crystal; symmetry; case; method; E(2−/−) - E_VBM [eV]; E_CBM - E(2−/−) [eV]
orthorhombic-I ZrO2; Pbca; Cr on Zr's site; r2SCAN with HSE06 band edges; 4.50; 0.88